First-principles data

According to r2SCAN, NiMgSi metallic glass (atomic ratio Ni:Mg:Si = 69:12:19) (remark: a learned potential made the glass) has a phonon contribution to the entropy at 300 K of 3.36 k_B per atom and an E_ZPE of 41.2 meV per atom. According to r²SCAN+rVV10, CsLaCdTe3 in Cmcm, no. 63 has a S_vib at 50 K of 67.2 J/(mol K), a S_vib at 100 K of 145.2 J/(mol K), a S_vib at 200 K of 240.6 J/(mol K), a S_vib at 298 K of 298.8 J/(mol K), a S_vib at 600 K of 402.6 J/(mol K) and a S_vib at 1000 K of 478.8 J/(mol K). At the first-order quasi-harmonic phonons in HSE06 (with r²SCAN's k-mesh correction) level, Mg4B6O13 in I-43m, no. 217 shows a coefficient of linear thermal expansion αL at 300 K, averaged over directions (HSE06 hybrid functional) of 3.0 ×10⁻⁶ K⁻¹, a mean linear thermal expansion coefficient from 300 to 1000 K calculated with HSE06 of 5.3 ×10⁻⁶ K⁻¹, a Grüneisen γ (300 K, HSE06) of 0.67, a HSE06 thermal pressure coefficient at 300 K of 1.62 MPa/K, a HSE06-calculated bulk modulus in the Reuss approximation at T = 300 K of 177.8 GPa and a HSE06 isobaric heat capacity at 300 K of 308 J/(mol K). At the r2SCAN level, Sr4NiAu in C2/c, no. 15 shows an E_hull of 113 meV per atom, an E_coh of 2.74 eV atom⁻¹, a density of states at the Fermi level of 0.62 per eV per atom, a Sommerfeld constant without mass enhancement of 8.76 mJ/(mol K²), a ρ of 4.76 g/cc and a formation enthalpy with spin-orbit coupling of -0.201 eV atom⁻¹. According to a learned potential, harmonic, at constant volume, without any electrons' part, on a structure that the potential relaxed and DFT didn't, LiCa4InAs4 in P21, no. 4 has a harmonic vibrational heat capacity at T = 298 K using a machine-learning force field (MLFF) of 234 J/(mol K). According to PBEsol+DMFT, Ti5WRu4 in P4/mmm (at 4 GPa) has a linear specific heat coefficient γ of 12.88 mJ/(mol K²). At the r2SCAN level, AgMnOS in P4/nmm, no. 129 shows an E_hull of 88 meV per atom, an E_coh of 3.99 eV atom⁻¹, a density of states at the Fermi level of 0.27 per eV per atom, a Sommerfeld constant without mass enhancement of 2.52 mJ/(mol K²) and a ρ of 5.40 g/cc. At the r2SCAN level, Y4ZrSi3 in P-31m, no. 162 shows an E_hull of 38 meV per atom, an E_coh of 5.29 eV atom⁻¹, a density of states at the Fermi level of 0.52 per eV per atom, a Sommerfeld constant without mass enhancement of 9.92 mJ/(mol K²) and a ρ of 4.70 g/cc.